First-principles data

PBE predicts that orthorhombic YHO2 (Pmn2_1) has a unit cell volume (Z = 2) of 93.91 Å³ and a volume per atom of 11.74 Å³. LDA predicts that rhombohedral Cd2Pb3S2Se3 (R3m) has a unit cell volume (hexagonal axes, 30 atoms) of 718.0 Å³ and a volume per atom of 23.93 Å³. PBEsol gives orthorhombic SnSi2O6 (C222) a unit cell volume (Z = 2) of 292.7 Å³. r2SCAN gives tetragonal Au5CuMn (P4/mmm) a unit cell volume (Z = 1) of 119.8 Å³. r2SCAN gives cubic cobalt metal (Fm-3m) a unit cell volume (4 atoms) of 43.56 Å³ and a volume per atom of 10.89 Å³. r2SCAN+D3(BJ)-ATM predicts that ullmannite-type BiIrSe has a unit cell volume (12 atoms) of 252.8 Å³. r2SCAN+SOC predicts that cubic Mo4HfSc (F-43m) has a unit cell volume of 431.0 Å³ and a number of atoms in the cell of 24. PBEsol gives monoclinic Pd2Nb (C2/m) a unit cell volume (Z = 2) of 91.53 Å³. PBEsol predicts that orthorhombic MgCs2Ge (Cmcm) has a unit cell volume (16 atoms) of 651.0 Å³ and a volume per atom of 40.69 Å³. r2SCAN predicts that tetragonal LaSrO2 (I4_1/amd) has a unit cell volume (16 atoms) of 272.3 Å³. SevenNet-0 (machine-learned potential) gives orthorhombic AgAuNb (Cmme) (remark: doubtful: it relaxed to a cell whose proportions differ from the given one's by over 8%) a unit cell volume of 221.1 Å³ and a number of formula units Z of 4. PBEsol predicts that rhombohedral Ni3Fe3Mn (R3m) (remark: doubtful) has a unit cell volume (hexagonal axes) of 218.4 Å³ and a number of formula units Z of 3. LDA gives β-cristobalite silicon(IV) oxide (I-42d) a unit cell volume of 175.8 Å³ and a number of atoms in the cell of 12. r2SCAN gives trigonal Sb2Au2Sn (P3m1) a unit cell volume of 124.8 Å³ and a number of formula units Z of 1. MACE-MPA-0 (machine-learned potential) predicts that orthorhombic SnHfS4 (Imma) has a unit cell volume of 574.5 Å³ and a number of formula units Z of 4. HISS predicts that tetragonal Cr3Sr2As2O2 (I-4m2) has a unit cell volume of 316.0 Å³, a number of formula units Z of 2 and a volume per atom of 17.55 Å³. LDA gives rhombohedral NbTa2HfC4 (R3m) a unit cell volume (hexagonal axes) of 265.1 Å³ and a number of atoms in the cell of 24. r2SCAN+rVV10 gives trigonal Pd2HfO6 (P-31m) a unit cell volume (Z = 1) of 99.66 Å³ and a volume per atom of 11.07 Å³. r2SCAN predicts that cubic ZnMg3O4 (P-43m) has a unit cell volume of 94.53 Å³ and a number of atoms in the cell of 8. PBE predicts that AuGaPAs (R3m) has a unit cell volume (hexagonal axes) of 270.7 Å³ and a number of formula units Z of 3. BLYP+D3 gives monoclinic Zn6Cd2S6TeSe (Pm) a unit cell volume (16 atoms) of 368.2 Å³. r2SCAN predicts that rhombohedral Hf8Sc7NdN16 (R-3m) has a unit cell volume (hexagonal axes) of 1134 Å³ and a number of atoms in the cell of 96. r2SCAN gives monoclinic barium metaborate (C2/c) a unit cell volume of 394.5 Å³ and a number of atoms in the cell of 28. r2SCAN predicts that monoclinic Al2Cu2SeS3 (C2) has a unit cell volume (16 atoms) of 305.9 Å³ and a volume per atom of 19.12 Å³.